DFT results

r2SCAN+U+rVV10 run on CsMn2InCl6 [C2/c, No. 15] finished: distance to the convex hull = 98 meV per atom, D_calc = 3.18 g/cm³
r2SCAN run on CaOs2O6 [Pnma] finished: D_calc = 8.06 g/cm³, E_hull (compound itself excluded from the hull) = -33 meV per atom, cohesive energy = 5.63 eV atom⁻¹
r2SCAN run on NbWMo2 [P4/mmm, No. 123] finished: electric field gradient Vzz at Nb = 1.81 ×10²¹ V/m², (Vxx − Vyy)/Vzz at the Nb site = 0.00, magnitude of the Nb quadrupole coupling constant = 14.0 MHz, max. NQR freq. (Nb) = 2.33 MHz, electric field gradient Vzz at W = -5.98 ×10²¹ V/m², (Vxx − Vyy)/Vzz at the W site = 0.00
r2SCAN run on BaIr2As2 [I4/mmm, No. 139] finished: G-modulus = 46.6 GPa, E = 120 GPa, lateral contraction ratio ν = 0.29, D_calc = 10.4 g/cm³, incompressibility K = 90.6 GPa, universal anisotropy = 1.2
r2SCAN run on Sc2ZrCuO [P4/mmm] finished: unscreened plasma frequency = 3.27 eV, square root of the mean-square Fermi velocity = 3.82 ×10⁵ m/s, ρλ = 18.3 ×10⁻¹⁶ Ω m², lowest plasma frequency ωp = 2.67 eV, largest principal plasma frequency = 4.22 eV, resistivity–mean free path product along the best axis = 11.8 ×10⁻¹⁶ Ω m²
r2SCAN run on Ni5Zn4Al [P4/mmm] finished: volume per atom = 11.6 A^3/atom
r2SCAN+rVV10 run on SrHfTe3 [C2/m] finished: band gap pressure coefficient = -115 meV/GPa, calculated band-gap deformation potential dE_g/d ln V = 2.90 eV, calculated logarithmic volume derivative of the minimum direct bandgap = 3.03 eV, incompressibility K = 25.3 GPa
r2SCAN+rVV10 run on AgGaTeS [Cc, No. 9], temperature: 300 K finished: a-axis lattice thermal conductivity of a single 100 nm grain = 0.64 W m⁻¹ K⁻¹, intragrain lattice thermal conductivity along b for a grain size of 100 nm = 0.62 W m⁻¹ K⁻¹, lattice thermal conductivity κL of an individual 100 nm crystallite along the c axis = 0.80 W m⁻¹ K⁻¹
r2SCAN run on Y4O4Te3 [Amm2, No. 38] finished: number of 5p electrons per tellurium atom in filled states = 4.4, occupied Te 5p band center relative to the valence band maximum = -3.29 eV
r2SCAN+rVV10 run on RhSnS3 [P21/m, No. 11] finished: occupied S 3p band centre relative to EF = -3.90 eV
r2SCAN+rVV10 run on Al(001)/MoSi2(001) (molybdenum disilicide structure) finished: interface separation energy = 2.46 J/m2, work of adhesion (lesser of the work of separation and twice the metal surface energy) = 2.39 J/m2, equilibrium contact angle = 0 deg, interface distance d_int = 1.98 Å
r2SCAN+rVV10 with HSE06 band edges run on Na(110) on SrF2(111) (fluorite structure) finished: electron Schottky barrier = 1.64 eV